Computed values

compound	symmetry	system	functional	remark	result	expt.
a-InGeTeS (atomic ratio In:Ge:Te:S = 7:9:72:12)	-	-	r2SCAN+rVV10	a learned potential made the glass	mass density (ρ) 5.33 g/cc	-
HfZr2Zn	P4/mmm	-	r2SCAN meta-GGA	metallic, and in good metals electrons carry most of the heat	B/G ratio 2.36; longitudinal elastic wave velocity (vl) 4.35 km/s; transverse elastic wave velocity vt 2.26 km/s; average acoustic velocity 2.53 km/s; TD 274 K; minimum phonon thermal conductivity 0.65 W/m·K	-
YAgTe2	C2	-	r2SCAN+rVV10	-	avg. Bader vol. (Ag) 21.8 Å^3; avg. Bader vol. (Y) 16.2 Å^3; avg. Bader vol. (Te) 38.9 Å^3	-
Y₄ZrRuRhN	I4mm	-	r2SCAN meta-GGA	-	enthalpy of formation -0.75 eV per atom	-
ZrNiPdAl	P6₃mc	-	r2SCAN meta-GGA	-	product of resistivity and electron mean free path along the least favourable axis 14.3 ×10⁻¹⁶ Ω m²	-
Cs₂LiMnCl₆	C2/m	-	r2SCAN+U+rVV10 shifted to the HSE06 gap	-	refractive index at 589 nm in a direction 11° from the a axis 1.48; index of refraction along b at a wavelength of 589 nm 1.77; n at 589 nm along the indicatrix axis 12° from the crystallographic c axis 1.90	-
C₁₀H₉AuBrNS	P1̄	-	r2SCAN+rVV10 shifted to the HSE06 gap	-	n (λ = 589 nm, E at 26° to b) 1.69; n at 589 nm along the indicatrix axis 16° from the crystallographic c axis 2.02; refractive index at 589 nm in a direction 52° from the a axis 2.24	-
Cd₂Zn₃S₂Se₃	R3m	-1% (112̄0) biaxial strain	Stillinger-Weber (force field)	-	lowest zone-center optical phonon frequency (negative if imaginary) 46.68 cm^-1	-
Hf₀.₉₅Sn₀.₀₅O₂	P2₁/c	random solid solution	HSE06 hybrid DFT	-	theoretical Eg 5.41 eV	-
Co₃Ru	P6̄m2	dilute Mn dopant	r2SCAN meta-GGA	it replaces Ru; with a chemical potential of 0.0 eV for the replaced atom	solution enthalpy referenced to the pure solute element -0.31 eV	-
Ca₂N/ML InSe	-	-	r2SCAN+rVV10	the sheet didn't stay whole	unrelaxed W_sep 2.52 J m-2; interfacial separation d_int 2.41 angstrom; WF of the contact 3.59 eV; vacuum level shift on adding the 2D layer 0.954 eV	-
La₂Pt₅Ge	Cm	-	r2SCAN meta-GGA	-	La 5d PDOS at EF (states/eV/La atom) 0.43; La 4f PDOS at EF (states/eV/La atom) 0.051; Pt 5d PDOS at EF (states/eV/Pt atom) 0.20; Ge 4s PDOS at EF (states/eV/Ge atom) 0.067; Ge 4p PDOS at EF (states/eV/Ge atom) 0.37	-
ScFe₆Ga₆(011)	Immm	2 Fe termination above Ga and, on the other side, Ga termination above Ga and Fe	r2SCAN meta-GGA	-	surface energy averaged over both terminations 1.90 J m-2; azimuthally averaged mean surface stress (tensile > 0) 1.4 N/m	-
Sr3Pd20Ge6	Fm-3m	-	r2SCAN meta-GGA	-	Sr 4d PDOS at EF (states/eV/Sr atom) 0.26; Pd 4d PDOS at EF (states/eV/Pd atom) 0.23; Ge 4s PDOS at EF (states/eV/Ge atom) 0.028; Ge 4p PDOS at EF (states/eV/Ge atom) 0.45	-
CuGa₅S₈	P4̄2m	conduction electrons	r2SCAN+SOC	-	maximum PF/τ at 300 K with a Seebeck coefficient of at least 100 μV/K in magnitude 2.0 ×10¹⁰ W/(m K² s); maximum PF/τ at 600 K with a Seebeck coefficient of at least 100 μV/K in magnitude 15 ×10¹⁰ W/(m K² s); maximum PF/τ at 900 K with a Seebeck coefficient of at least 100 μV/K in magnitude 33 ×10¹⁰ W/(m K² s)	-
VNiP	Pnma	dilute Cu dopant	r2SCAN meta-GGA	it replaces V	solution enthalpy at the solid solubility limit 0.26 eV; volume change 0.3 Å³ per solute atom	-
Ba₂P₂O₇	Amm2	-	r2SCAN meta-GGA	-	energy offset between the first and second valence bands 0.06 eV	-
K₂Be(SeO₄)₂·2H₂O	P2₁/c	-	r2SCAN meta-GGA	-	elastic stiffness constant C46 1.2 GPa	-
wurtzite ZnO	P63mc	Na on Zn's site next to interstitial Zn	PBE0	Na_Zn–Zn_i(+1) has rearranged away from the named sites; a level of Na_Zn may be missing	complex binding energy ((Na_Zn–Znᵢ)[+] formed from Na_Zn[-] + Znᵢ[2+], positive means attraction) 2.37 eV	-
C₁₂H₈CdN₂O₄S	P4̄2₁m	-	r2SCAN+SOC	-	valence-band spin splitting 0.00 meV; spin splitting of the conduction band 0.00 meV	-
Rb2GeF6	Cc	-	DD-RSH-CAM with spin-orbit coupling	-	theoretical excess of the smallest direct bandgap over the fundamental bandgap at the DD-RSH-CAM level 0.00 eV	-
MgZn₃S₃Se	Cm	-	r2SCAN meta-GGA	-	volume 21.1 Å³ per atom	-
ZrGeSi (Si fraction 0.25)	Pnma	random solid solution	r2SCAN meta-GGA	-	volume 18.5 Å³ per atom	-
barium tetragermanate-type BaSi₄O₉	P321	oxygen interstitial	r2SCAN with HSE06 band edges	-	number of unpaired electrons in the +2 charge state 2; number of unpaired electrons in the 0 charge state 0.00; number of unpaired electrons in the -1 charge state 1; number of unpaired electrons in the -2 charge state 0.00	-
Cu₃Mg₈SbO₁₂	P3̄1m	-	HSEsol	-	volume 11.7 Å³ per atom	-
ZrMoN	P4/nmm	uniaxial [110] strain of -1%	r2SCAN meta-GGA	-	unit cell dimension a 3.204 angstrom; unit-cell edge length c 7.827 angstrom; calculated density 8.317 g/cc; average nearest-neighbor distance ⟨dNN⟩ 2.221 angstrom; distance from molybdenum to the closest atom in its first coordination shell 2.202 angstrom; maximum first-shell bond length around molybdenum 2.202 angstrom	-
InAsS₃	Cmc2₁	tin replacing indium, at the allowed chemical potentials that minimize its formation energy	r2SCAN+rVV10 with HSE06 band edges	-	defect formation energy of the +1 charge state for EF at the valence band edge -0.45 eV; defect formation energy of the 0 charge state for EF at the valence band edge 0.75 eV; defect formation energy of the -1 charge state for EF at the valence band edge 1.49 eV	-
Lu₃B₅O₁₂	Pmna	germanium replacing boron, 4h site at (0, 0.46, 0.15), under the most favorable growth conditions for the defect	r2SCAN with HSE06 band edges	further charges may be stable	defect formation energy of the 0 charge state for EF at the valence band edge 3.53 eV; defect formation energy of the -1 charge state for EF at the valence band edge 7.98 eV	-
K₂NaCdF₆	I4/m	-	r2SCAN+SOC	doubtful: the average over energy may be far from the value at the Fermi level itself, and can even change the other way	N(E) within ~0.4 eV of EF 0.537 states/eV per atom	-
Co₅Ir	C2/m	-	DFT (PBEsol)	-	net magnetization 1.34 μB per atom	-
Bi₃InTe₄	I4/mmm	-	r2SCAN+rVV10	-	enthalpy of formation -0.17 eV per atom	-
NiCu₃	I4/mmm	-	r2SCAN meta-GGA	-	ρph(300 K) in the ab plane 2.519 μΩ·cm; phonon contribution to the c-axis resistivity at 300 K 2.065 μΩ·cm; dimensionless electron–phonon coupling λel-ph 0.084; electron mean free path (EMFP) at 300 K 36.36 nm	Cu0.75Ni0.25 (alloy, Fm-3m): resistivity = 30.6 μΩ cm (polycrystal, 293 K, annealed, nominal composition)